{"formula": "LaYF6", "sg": "P2/m", "xc": "SCAN", "unit cell volume (Z = 1) [Å³]": 128.1, "volume per atom [Å³]": 16.01}
{"formula": "Rh2Pt5", "sg": "C2/m", "xc": "PET-OMAD-S (machine-learned potential)", "unit-cell volume [Å³]": 203.8, "number of atoms in the cell": 14, "volume per atom [Å³]": 14.56}
{"formula": "Ge2Sn", "sg": "I-4m2", "xc": "rVV10", "volume of the unit cell (12 atoms) [Å³]": 347.3}
{"formula": "Sr2LaRuO6", "sg": "P-1", "xc": "r2SCAN", "remark": "not the ground state", "unit-cell volume (10 atoms) [Å³]": 147.4}
{"formula": "Pd2Au8Ag", "sg": "C2/m", "xc": "PBEsol", "volume of the unit cell [Å³]": 366.9, "number of formula units Z": 2, "volume per atom [Å³]": 16.68}
{"formula": "GeC5Si2", "sg": "Cm", "xc": "GFN1-xTB (tight binding)", "volume of the unit cell (16 atoms) [Å³]": 158.3, "volume per atom [Å³]": 9.896}
{"formula": "AlSb", "sg": "F-43m", "xc": "BLYP", "cell volume V [Å³]": 253.9, "number of formula units Z": 4}
{"formula": "LiNbO3 (LN)", "sg": "Pm-3m", "xc": "PBEsol", "volume of the unit cell [Å³]": 60.40, "number of atoms in the cell": 5}
{"formula": "MgPb", "sg": "C2/m", "xc": "PET-OMat-S (machine-learned potential)", "volume of the conventional unit cell [Å³]": 214.5, "number of atoms in the cell": 8}
{"formula": "Zr2WTiSi4", "sg": "Pm", "xc": "PBEsol", "unit cell volume (8 atoms) [Å³]": 125.3}
{"formula": "CrTi3V8O28", "sg": "R-3", "xc": "r2SCAN", "cell volume V (hexagonal axes, 120 atoms) [Å³]": 1858, "volume per atom [Å³]": 15.48}
{"formula": "AgHg2GaTe4", "sg": "I-42m", "xc": "r2SCAN+rVV10", "unit-cell volume (Z = 2) [Å³]": 518.1}
{"formula": "Be2SiO4", "sg": "Pnnm", "xc": "r2SCAN", "volume of the unit cell [Å³]": 102.2, "number of atoms in the cell": 14, "volume per atom [Å³]": 7.300}
{"formula": "LiCd5InS7", "sg": "Pm", "xc": "HSE06+D3", "cell volume [Å³]": 654.1, "number of atoms in the cell": 28}
{"formula": "LaBiGa2O6", "sg": "P-3m1", "xc": "PBE", "unit cell volume [Å³]": 142.4, "number of atoms in the cell": 10}
{"formula": "Ag2Se (silver(I) selenide)", "sg": "P-3m1", "xc": "WC", "volume of the unit cell [Å³]": 59.31, "number of formula units Z": 1}